First-principles data

1. CuH10C10P2O2I (C2): r2SCAN+rVV10 entropy of lattice vibrations at 50 K 62 J/(mol K), entropy of lattice vibrations at 100 K 140 J/(mol K), entropy of lattice vibrations at 200 K 263 J/(mol K), entropy of lattice vibrations at 298 K 361 J/(mol K), entropy of lattice vibrations at 600 K 614 J/(mol K), entropy of lattice vibrations at 1000 K 858 J/(mol K)
2. Y₆GeAs₃S₂ (C2/m): r2SCAN hull distance 16 meV/atom, atomisation energy per atom 5.47 eV atom⁻¹, DOS at the Fermi level 0.18 per eV per atom, unenhanced Sommerfeld coefficient γ 5.2 mJ/(mol K²), mass density 5.21 g/cm³
3. V₂CrB₆ (P6/mmm), (101̄0) surface, 8.9 Å film: PBEsol+DMFT electronic specific heat coefficient Cel/T 13.761 mJ/(mol K²)
4. TiRh₃In₂ (P4/mmm): PBEsol+DMFT electronic specific heat coefficient Cel/T 6.918 mJ/(mol K²)
5. TiNbAl (Imm2): PBEsol+DMFT electronic specific heat coefficient Cel/T 8.352 mJ/(mol K²)
6. Zr₃PdPt₂Al₃ (P6̄2m): r2SCAN hull distance 0.0 meV/atom, atomisation energy per atom 5.84 eV atom⁻¹, DOS at the Fermi level 0.25 per eV per atom, unenhanced Sommerfeld coefficient γ 5.40 mJ/(mol K²), mass density 8.86 g/cm³, formation energy with SOC -1.032 eV atom⁻¹
7. Fe3Sn (P63/mmc), +1% biaxial strain in the (10-10) plane, other dimensions held: PBEsol+DMFT electronic specific heat coefficient Cel/T 155.92 mJ/(mol K²)
8. CrIr₃ (Pm3̄m), -0.75% biaxial strain in the (110) plane: PBEsol+DMFT electronic specific heat coefficient Cel/T 16.824 mJ/(mol K²)
9. CoAl₅ (P3̄m1), (101̄0) surface, 12.1 Å film: PBEsol+DMFT electronic specific heat coefficient Cel/T 12.276 mJ/(mol K²)
10. CoAg₇ (Fm3̄m): PBEsol+DMFT (remark: not the ground state) electronic specific heat coefficient Cel/T 5.872 mJ/(mol K²)
11. Ca₅Ag₄Al (P4/mmm): r2SCAN hull distance 42 meV/atom, atomisation energy per atom 2.81 eV atom⁻¹, DOS at the Fermi level 0.63 per eV per atom, unenhanced Sommerfeld coefficient γ 15.0 mJ/(mol K²), mass density 4.35 g/cm³
12. Co₂Pt₂NiAl (C2/m), -3% uniaxial strain along [001]: PBEsol+DMFT electronic specific heat coefficient Cel/T 57.114 mJ/(mol K²)
13. Ba₂MnTeO₆ (Fm3̄m): r2SCAN+U entropy of lattice vibrations at 50 K 17 J/(mol K), entropy of lattice vibrations at 100 K 66 J/(mol K), entropy of lattice vibrations at 200 K 161 J/(mol K), entropy of lattice vibrations at 298 K 236 J/(mol K), entropy of lattice vibrations at 600 K 391 J/(mol K), entropy of lattice vibrations at 1000 K 514 J/(mol K)
14. Y₂Pd₅PtSi (Cm): PBEsol+DMFT electronic specific heat coefficient Cel/T 6.264 mJ/(mol K²)
15. ScMg₂Ru (Immm): r2SCAN hull distance 79 meV/atom, atomisation energy per atom 3.64 eV atom⁻¹, DOS at the Fermi level 0.38 per eV per atom, unenhanced Sommerfeld coefficient γ 3.56 mJ/(mol K²), mass density 4.40 g/cm³
16. CaLaRh₂N₂ (P4̄m2): r2SCAN hull distance 0.0 meV/atom, atomisation energy per atom 5.29 eV atom⁻¹, DOS at the Fermi level 0.34 per eV per atom, unenhanced Sommerfeld coefficient γ 4.80 mJ/(mol K²), mass density 6.67 g/cm³
17. NiAuO₂ (R3̄m): r2SCAN+U hull distance 0.0 meV/atom, DOS at the Fermi level 0.55 per eV per atom, unenhanced Sommerfeld coefficient γ 5.20 mJ/(mol K²), mass density 10.32 g/cm³, formation energy with SOC -0.773 eV atom⁻¹
18. PtSiBi (C2/m): r2SCAN hull distance 99 meV/atom, atomisation energy per atom 4.57 eV atom⁻¹, DOS at the Fermi level 0.30 per eV per atom, unenhanced Sommerfeld coefficient γ 2.13 mJ/(mol K²), mass density 11.15 g/cm³, formation energy with SOC -0.320 eV atom⁻¹
19. PtO (P4₂/mmc): PBEsol frequency of the lowest Γ-point optical mode (negative values denote imaginary frequencies) 135.6 1/cm, mean linear expansion coefficient α at 300 K 4.718 ppm/°C, linear thermal expansivity normal to the c-axis at 300 K 3.428 ppm/°C, CTE ∥ c at 300 K 7.297 ppm/°C, Grüneisen coefficient at a temperature of 300 K 1.191, Cp at 300 K 38.00 J/(mol K)
20. TaW₆Mo (P4/mmm): r2SCAN hull distance 10 meV/atom, atomisation energy per atom 7.73 eV atom⁻¹, DOS at the Fermi level 0.34 per eV per atom, unenhanced Sommerfeld coefficient γ 6.32 mJ/(mol K²), mass density 17.8 g/cm³, formation energy with SOC -0.053 eV atom⁻¹
21. WMo5Rh6 (Cmmm): r2SCAN hull distance 16 meV/atom, atomisation energy per atom 5.91 eV atom⁻¹, DOS at the Fermi level 0.47 per eV per atom, unenhanced Sommerfeld coefficient γ 13.4 mJ/(mol K²), mass density 12.22 g/cm³, formation energy with SOC -0.175 eV atom⁻¹
22. BaMg₂Pt₃ (P6/mmm): r2SCAN hull distance 98 meV/atom, atomisation energy per atom 4.56 eV atom⁻¹, DOS at the Fermi level 0.38 per eV per atom, unenhanced Sommerfeld coefficient γ 5.34 mJ/(mol K²), mass density 10.6 g/cm³, formation energy with SOC -0.772 eV atom⁻¹
23. Mg2In5 (I4/mmm): r2SCAN hull distance 11 meV/atom, atomisation energy per atom 2.29 eV atom⁻¹, DOS at the Fermi level 0.29 per eV per atom, unenhanced Sommerfeld coefficient γ 4.69 mJ/(mol K²), mass density 5.83 g/cm³
24. Hf₂Pt₂Co₂ZnGa (P4̄m2), +0.75% uniaxial strain along [110]: PBEsol+DMFT electronic specific heat coefficient Cel/T 49.392 mJ/(mol K²)